Formula	Space group	Functional	Result
Fe3Co	Cmmm	GGA-PBEsol	cell volume (Z = 2) 87.49 Å³
Bi2Te3	R-3m	vdW-DF-C09	cell volume (hexagonal axes, Z = 3) 514.4 Å³
Cd2SeTe	C2/m	DFT-LDA	cell volume 389.1 Å³; number of formula units Z 4
SnGe2	P3m1	GGA-PBEsol	cell volume (Z = 2) 160.3 Å³; volume per atom 26.71 Å³
Ti10Si3As3	P-62m	r2SCAN meta-GGA	cell volume 248.5 Å³; number of formula units Z 1
Mg3Hg2Se3Te2	Cm	PET-OMat-S (machine-learned potential)	cell volume 619.2 Å³; number of formula units Z 2
Ba6BiSb2P	P21/c	r2SCAN+rVV10	cell volume (20 atoms) 907.0 Å³
VPt3	Pm-3m	MEAM (force field)	cell volume 57.72 Å³; number of formula units Z 1